Simulation summary

DFT (r2SCAN) gives monoclinic ZrTiGeSi3 (C2, no. 5) a cell volume (12 atoms) of 189.4 Å³.
DFT-PBEsol gives tetragonal Pu2InGa (P4/mmm, no. 123) a conventional cell volume (4 atoms) of 87.33 Å³ and a volume per atom of 21.83 Å³.
DFT (r2SCAN) predicts that monoclinic Ca2MgTeO6 (C2/m, no. 12) has a volume of the conventional unit cell of 234.2 Å³ and a number of formula units Z of 2.
r²SCAN+rVV10 predicts that tetragonal Tb4P3S (I4/mmm, no. 139) has a conventional cell volume of 358.4 Å³, a number of atoms in the cell of 16 and a volume per atom of 22.40 Å³.
rev-vdW-DF2 gives trigonal PtS2 (P-3m1, no. 164) a conventional cell volume of 55.75 Å³ and a number of formula units Z of 1.
TPSS predicts that CdHgSSe (P3m1) has a unit cell volume of 113.6 Å³ and a number of formula units Z of 1.
r²SCAN+rVV10 gives monoclinic FeC2N2SeS (Cm, no. 8) (remark: not the ground state) a unit-cell volume (Z = 2) of 241.8 Å³.
SevenNet-0 (machine-learned potential) gives cubic BaMoO3 a unit-cell volume of 71.67 Å³, a number of atoms in the cell of 5 and a volume per atom of 14.33 Å³.
DFT-PBEsol predicts that tetragonal Rb2MnSnS4 (I-42m, no. 121) has a unit-cell volume of 412.4 Å³, a number of atoms in the cell of 16 and a volume per atom of 25.77 Å³.
DFT (r2SCAN) gives HfZrSe4 (Cmmm) a unit cell volume of 315.3 Å³ and a number of formula units Z of 2.
vdW-DF-C09 predicts that monoclinic Sn2TeSe6 (C2/m, no. 12) has a conventional cell volume of 479.6 Å³, a number of atoms in the cell of 18 and a volume per atom of 26.64 Å³.
DFT (r2SCAN) gives CaTiF6 (Fm-3m) a volume of the conventional unit cell of 559.7 Å³ and a number of atoms in the cell of 32.
r²SCAN+U predicts that triclinic Rb2KNp2O7 (P-1, no. 2) has a volume of the conventional unit cell of 420.0 Å³, a number of formula units Z of 2 and a volume per atom of 17.50 Å³.
DFT (r2SCAN) predicts that trigonal HfSiC2 (P3m1, no. 156) has a unit cell volume of 52.35 Å³, a number of formula units Z of 1 and a volume per atom of 13.09 Å³.
MACE-MPA-0 (machine-learned potential) predicts that tetragonal Y4SiAs2Se (I-4m2, no. 119) has a unit cell volume (Z = 2) of 398.5 Å³ and a volume per atom of 24.90 Å³.
PET-MAD-S 1.6+D3(BJ) (machine-learned potential) predicts that monoclinic Mg2Cd2S2TeSe (Pm, no. 6) has a volume of the conventional unit cell of 427.7 Å³ and a number of formula units Z of 2.
MACE-MPA-0 (machine-learned potential) predicts that monoclinic Sr2AgIn3 (Cm, no. 8) has a volume of the conventional unit cell of 352.4 Å³, a number of formula units Z of 2 and a volume per atom of 29.37 Å³.
DFT-PBE gives orthorhombic SiGe (Pmma, no. 51) a cell volume of 88.32 Å³ and a number of formula units Z of 2.
DFT (r2SCAN) gives Rh5Pt3 (Cmmm) a cell volume V of 228.8 Å³ and a number of atoms in the cell of 16.
r²SCAN+rVV10 predicts that monoclinic TlSb (P2_1/c, no. 14) has a unit-cell volume of 513.1 Å³ and a number of formula units Z of 8.
DFT (r2SCAN) gives Mg2ZrS4 (C2/m) a unit cell volume (Z = 2) of 322.3 Å³.
DFT-PBEsol predicts that Pb2SSe (R-3m) has a unit cell volume (hexagonal axes) of 324.2 Å³ and a number of atoms in the cell of 12.
PBE+D3(BJ) gives monoclinic K3RbF2Cl2 (Pm, no. 6) a cell volume V of 224.8 Å³ and a number of formula units Z of 1.
DFT-PBEsol predicts that D1a WNi4 has a volume of the conventional unit cell (10 atoms) of 112.7 Å³ and a volume per atom of 11.27 Å³.
PET-MAD-S 1.6 (machine-learned potential) gives ZrTaN2 (C2/m) a unit cell volume (16 atoms) of 180.0 Å³.
MACE-MPA-0 (machine-learned potential) gives rhombohedral Si5GeN8 (R-3m, no. 166) a unit cell volume (hexagonal axes) of 367.0 Å³, a number of formula units Z of 3 and a volume per atom of 8.737 Å³.
hybrid DFT (HSE06) predicts that tetragonal NaGaSnO4 (I-4, no. 82) has a cell volume V (14 atoms) of 228.2 Å³.
DFT (r2SCAN) gives TiNb2Ni3 (P4/mmm) a unit cell volume of 82.41 Å³, a number of atoms in the cell of 6 and a volume per atom of 13.73 Å³.
r²SCAN+rVV10 gives Ca4In2O (I41/amd) a cell volume of 659.1 Å³ and a number of formula units Z of 4.
PBEsol+D3 predicts that monoclinic Sr2LuInTe4 (P2/m, no. 10) has a conventional cell volume (Z = 1) of 260.7 Å³.
DFT-PBEsol predicts that orthorhombic V2TaSn (Cmcm, no. 63) has a unit-cell volume (Z = 4) of 254.2 Å³ and a volume per atom of 15.89 Å³.
DFT-PBEsol gives tetragonal LaC2 (I4/mmm) a cell volume V of 98.88 Å³ and a number of atoms in the cell of 6.